First-principles data

compound; space group; case; method; remark; formation energy [eV per atom]; experimental value
Sr3AgBi3; C2/m; -; r2SCAN+rVV10; -; -0.82; -
Pd13In5; C2/m; -; r2SCAN; -; -0.51; -
Ba2InSnAs; P21/m; -; r2SCAN; -; -0.96; -
RhPS; P213; -; r2SCAN+rVV10; -; -0.87; -
Hf3FeRh2; P4/mmm; -; r2SCAN; -; -0.66; -
SrCdW2O8; I-4; -; PBEsol; -; -2.27; -
NbCu; P4/nmm; -; HSE06; doubtful: it includes the strain energy of another functional's geometry; 0.19; -
BaLaPd2; P4/mmm; -; r2SCAN; -; -0.71; -
PbBe3S3Se; Pmm2; -; PBEsol; -; -0.70; -
MoNiCu5; Cm; -; r2SCAN; -; 0.18; -
VRe4N3; P63/mmc; -; r2SCAN; -; -0.39; -
Rh2Sb; Fm-3m; -; LAK; -; -0.42; -
K3TaTe4; Pnma; -; r2SCAN+rVV10; -; -0.94; -
AlZr4In5; P4/mmm; -; PET-OMAD-S (machine-learned potential); -; -0.26; -
Au7Ag2In2; C2/m; -; r2SCAN; -; -0.10; -
YScCS; P-6m2; -; r2SCAN; -; -1.55; -
NbFeNi; Imma; -; r2SCAN; -; -0.09; -
HfTiC2; R-3m; -; r2SCAN; -; -0.99; -
SnGeSe2; Pmc21; -; r2SCAN+rVV10; -; -0.34; -
Hf3Zr3PtCu; R3; -; PBEsol; -; -0.27; -
SrFeOSe; Cmc21; -; r2SCAN; -; -1.83; -
η-Ti4Cu2O; -; -; GAM; doubtful: it includes the strain energy of another functional's geometry; -0.63; -
Pb0.633Ag0.367Se; Fm-3m; random solid solution; r2SCAN+rVV10; -; -0.40; -
Sn0.933C0.067; Fd-3m; random solid solution; r2SCAN; -; 0.22; -
Rb2Zn2Si8O19; C2; -; r2SCAN; -; -2.79; -
C10H8I3N2Sb; P-1; -; r2SCAN+rVV10; -; -0.05; -
C14 TiCr2; P63/mmc; -; AM05; -; -0.09; -
tetragonal CeC2; I4/mmm; -; r2SCAN+D4; -; -0.31; formation enthalpy -97.1 kJ/mol (tetragonal, 298 K)
C21H13N3O2; P-1; -; r2SCAN+rVV10; -; -0.03; -
NiAl3Ge3; P-3m1; -; r2SCAN; -; -0.13; -
MgCd7O8; P3m1; -; HSE06; -; -1.22; -
Mg3In2Pb3; Immm; -; PET-OMAD-S (machine-learned potential); -; -0.05; -